Computed values

YTi2TaO8 [C2/m] by r2SCAN meta-GGA => principal EFG component Vzz at the Ta site 16.0 ×10²¹ V/m², EFG asymmetry parameter η at the Ta site 0.11, Ta NQCC (absolute value) 1226 MHz, frequency of the uppermost Ta NQR line 262 MHz
NHS2O4F2 [P21] by r2SCAN+rVV10 => principal EFG component Vzz at the N site -11.4 ×10²¹ V/m², EFG asymmetry parameter η at the N site 0.43, N NQCC (absolute value) 5.63 MHz, frequency of the uppermost N NQR line 4.83 MHz, principal EFG component Vzz at the H site 3.00 ×10²¹ V/m², EFG asymmetry parameter η at the H site 0.23
(NH4)3Zr2(SO4)F9·2H2O [C2/m] by r2SCAN+rVV10 => principal EFG component Vzz at the Zr site -4.77 ×10²¹ V/m², EFG asymmetry parameter η at the Zr site 0.64, Zr NQCC (absolute value) 20.3 MHz, frequency of the uppermost Zr NQR line 5.70 MHz, principal EFG component Vzz at the S site 0.64 ×10²¹ V/m², EFG asymmetry parameter η at the S site 0.63
C16H12BClN2 [P21] by r2SCAN+rVV10 => principal EFG component Vzz at the B site 2.82 ×10²¹ V/m², EFG asymmetry parameter η at the B site 0.30, B NQCC (absolute value) 2.76 MHz, frequency of the uppermost B NQR line 1.40 MHz, principal EFG component Vzz at the Cl site 33.9 ×10²¹ V/m², EFG asymmetry parameter η at the Cl site 0.11
Ba2RuO2Se2 [C2/m] by r2SCAN meta-GGA => principal EFG component Vzz at the Ba site 4.23 ×10²¹ V/m², EFG asymmetry parameter η at the Ba site 0.80, Ba NQCC (absolute value) 24.1 MHz, frequency of the uppermost Ba NQR line 13.3 MHz, principal EFG component Vzz at the Ru site -6.20 ×10²¹ V/m², EFG asymmetry parameter η at the Ru site 0.19
Li2ZnN2H2 [Pbcn] by r2SCAN meta-GGA => principal EFG component Vzz at the Zn site -3.95 ×10²¹ V/m², EFG asymmetry parameter η at the Zn site 0.00, Zn NQCC (absolute value) 11.6 MHz, frequency of the uppermost Zn NQR line 3.49 MHz, principal EFG component Vzz at the N site 4.95 ×10²¹ V/m², EFG asymmetry parameter η at the N site 0.99
Y2Co2In [Immm] by r2SCAN meta-GGA => principal EFG component Vzz at the In site 7.51 ×10²¹ V/m², EFG asymmetry parameter η at the In site 0.23, In NQCC (absolute value) 140 MHz, frequency of the uppermost In NQR line 23.3 MHz
SrPt2AlSn [P4/nmm] by r2SCAN meta-GGA => principal EFG component Vzz at the Sn site -2.04 ×10²¹ V/m², EFG asymmetry parameter η at the Sn site 0.00
Mg3TiRh4 [R-3m] by r2SCAN meta-GGA => principal EFG component Vzz at the Ti site -0.26 ×10²¹ V/m², EFG asymmetry parameter η at the Ti site 0.00, Ti NQCC (absolute value) 1.58 MHz, frequency of the uppermost Ti NQR line 0.339 MHz
BiMnVO5 [P-1] by r2SCAN+U => principal EFG component Vzz at the Bi site -80.9 ×10²¹ V/m², EFG asymmetry parameter η at the Bi site 0.09, Bi NQCC (absolute value) 825 MHz, frequency of the uppermost Bi NQR line 137 MHz, principal EFG component Vzz at the V site -1.46 ×10²¹ V/m², EFG asymmetry parameter η at the V site 0.51
CsEuAg2Te4 [P4mm] by r2SCAN+rVV10 => principal EFG component Vzz at the Cs site -4.55 ×10²¹ V/m², EFG asymmetry parameter η at the Cs site 0.00, Cs NQCC (absolute value) 0.378 MHz, frequency of the uppermost Cs NQR line 0.081 MHz, principal EFG component Vzz at the Ag site -3.51 ×10²¹ V/m², EFG asymmetry parameter η at the Ag site 0.94
Sc2AsS [R-3m] by r2SCAN meta-GGA => principal EFG component Vzz at the Sc site 0.16 ×10²¹ V/m², EFG asymmetry parameter η at the Sc site 0.00, Sc NQCC (absolute value) 0.831 MHz, frequency of the uppermost Sc NQR line 0.178 MHz, principal EFG component Vzz at the As site 0.57 ×10²¹ V/m², EFG asymmetry parameter η at the As site 0.00
YPt4Cu [F-43m] by r2SCAN meta-GGA => principal EFG component Vzz at the Y site 0.00 ×10²¹ V/m², principal EFG component Vzz at the Cu site 0.00 ×10²¹ V/m²
K2PaCl4F2 [C2/m] by r2SCAN+rVV10 => principal EFG component Vzz at the K site -1.16 ×10²¹ V/m², EFG asymmetry parameter η at the K site 0.65, K NQCC (absolute value) 1.69 MHz, frequency of the uppermost K NQR line 0.904 MHz, principal EFG component Vzz at the Cl site -3.26 ×10²¹ V/m², EFG asymmetry parameter η at the Cl site 0.86
Cs2LiAg3F12 [R-3] by r2SCAN meta-GGA => principal EFG component Vzz at the Cs site 3.40 ×10²¹ V/m², EFG asymmetry parameter η at the Cs site 0.00, Cs NQCC (absolute value) 0.282 MHz, frequency of the uppermost Cs NQR line 0.060 MHz, principal EFG component Vzz at the Li site -0.017 ×10²¹ V/m², EFG asymmetry parameter η at the Li site 0.00
lithium trifluoroberyllate [C2/c] by r2SCAN meta-GGA => principal EFG component Vzz at the Be site -0.29 ×10²¹ V/m², EFG asymmetry parameter η at the Be site 0.38, Be NQCC (absolute value) 0.371 MHz, frequency of the uppermost Be NQR line 0.190 MHz
K2CaZn2Se4 [C2/m] by r2SCAN+rVV10 => principal EFG component Vzz at the K site -0.38 ×10²¹ V/m², EFG asymmetry parameter η at the K site 0.17, K NQCC (absolute value) 0.558 MHz, frequency of the uppermost K NQR line 0.280 MHz, principal EFG component Vzz at the Ca site 3.36 ×10²¹ V/m², EFG asymmetry parameter η at the Ca site 0.02
thiospinel CoRh2S4 by r2SCAN meta-GGA => principal EFG component Vzz at the Co site 0.00 ×10²¹ V/m², principal EFG component Vzz at the Rh site -4.09 ×10²¹ V/m², EFG asymmetry parameter η at the Rh site 0.00, principal EFG component Vzz at the S site 0.51 ×10²¹ V/m², EFG asymmetry parameter η at the S site 0.00, S NQCC (absolute value) 0.853 MHz
CdIrF6 [R-3] by r2SCAN meta-GGA => principal EFG component Vzz at the Cd site -1.41 ×10²¹ V/m², EFG asymmetry parameter η at the Cd site 0.00, principal EFG component Vzz at the F site 17.4 ×10²¹ V/m², EFG asymmetry parameter η at the F site 0.11
Sc6Ag2CO [Fm-3m] by r2SCAN meta-GGA => principal EFG component Vzz at the Sc site -5.74 ×10²¹ V/m², EFG asymmetry parameter η at the Sc site 0.00, Sc NQCC (absolute value) 30.5 MHz, frequency of the uppermost Sc NQR line 6.54 MHz, principal EFG component Vzz at the Ag site 0.00 ×10²¹ V/m², principal EFG component Vzz at the C site 0.00 ×10²¹ V/m²
FeRuP [P4/nmm] by r2SCAN meta-GGA => principal EFG component Vzz at the P site -1.20 ×10²¹ V/m², EFG asymmetry parameter η at the P site 0.00
AgGa3(BO3)4 [R32] by r2SCAN meta-GGA => principal EFG component Vzz at the Ag site 7.84 ×10²¹ V/m², EFG asymmetry parameter η at the Ag site 0.00, principal EFG component Vzz at the Ga site -1.25 ×10²¹ V/m², EFG asymmetry parameter η at the Ga site 0.96, Ga NQCC (absolute value) 5.16 MHz, frequency of the uppermost Ga NQR line 2.95 MHz
Ti3VS6 [R-3] by r2SCAN meta-GGA => principal EFG component Vzz at the V site -0.26 ×10²¹ V/m², EFG asymmetry parameter η at the V site 0.42, V NQCC (absolute value) 0.324 MHz, frequency of the uppermost V NQR line 0.068 MHz, principal EFG component Vzz at the S site -1.67 ×10²¹ V/m², EFG asymmetry parameter η at the S site 0.77
La12MgSi5 [Immm] by r2SCAN meta-GGA => principal EFG component Vzz at the Mg site 0.64 ×10²¹ V/m², EFG asymmetry parameter η at the Mg site 0.07, Mg NQCC (absolute value) 3.07 MHz, frequency of the uppermost Mg NQR line 0.921 MHz